Pt2GdSi (#62); r2SCAN; number of electrons in occupied 3p states per Si atom: 2.9; centroid of the occupied Si 3p PDOS (EF = 0): -4.36 eV
SnGa6Zn3 (#36); r2SCAN; number of electrons in occupied 5s states per Sn atom: 1.4; centroid of the occupied Sn 5s PDOS (EF = 0): -6.80 eV; number of electrons in occupied 5p states per Sn atom: 2.4; centroid of the occupied Sn 5p PDOS (EF = 0): -3.33 eV
Zn3Au5Ca4 (#6); r2SCAN; number of electrons in occupied 5d states per Au atom: 9.8; centroid of the occupied Au 5d PDOS (EF = 0): -4.85 eV; number of electrons in occupied 3d states per Zn atom: 10; centroid of the occupied Zn 3d PDOS (EF = 0): -7.52 eV
BiSc2Se (#160); r2SCAN; number of electrons in occupied 3d states per Sc atom: 1.9; centroid of the occupied Sc 3d PDOS (EF = 0): -2.28 eV; number of electrons in occupied 6s states per Bi atom: 1.7; centroid of the occupied Bi 6s PDOS (EF = 0): -10.97 eV; number of electrons in occupied 6p states per Bi atom: 3.9; centroid of the occupied Bi 6p PDOS (EF = 0): -2.40 eV